First-principles data

stannite-type SnCdCu2Se4
functional: LDA
cell volume V (16 atoms): 371.4 Å³

AuPd3 (Imm2)
functional: r²SCAN
volume of the unit cell: 125.1 Å³
number of formula units Z: 2
volume per atom: 15.64 Å³